First-principles data

Ba2Mg6Ga3 [P-62m]; DFT (r2SCAN); nearest-neighbour Mg–Ga distance 2.74 Å; nearest-neighbour Ba–Mg distance 3.57 Å